DFT results

Within DFT-HSE06, a Li–In defect pair (Li_Ga–In_Ga) in beta-Ga2O3 (remark: the host may rearrange around In_Ga–Li_Ga(+2)) is found to have a complex binding energy (positive if bound) for Fermi level at the host's own trapped hole's level of 0.31 eV.
Within DFT-r2SCAN, Fe on Ga's site next to interstitial N in wurtzite GaN in P63mc is found to have a complex binding energy (positive if bound) for Fe_Ga^0 + N_i^2+ → (Fe_Ga–N_i)^2+ of 0.95 eV, a complex binding energy (positive if bound) for Fe_Ga^0 + N_i^+ → (Fe_Ga–N_i)^+ of 0.95 eV, a complex binding energy (positive if bound) for Fe_Ga^0 + N_i^0 → (Fe_Ga–N_i)^0 of 1.39 eV and a complex binding energy (positive if bound) for Fe_Ga^0 + N_i^- → (Fe_Ga–N_i)^- of 1.11 eV.